Computed values

HfNb3N4 [Pmm2]; r2SCAN meta-GGA; conventional cell volume (8 atoms): 87.05 Å³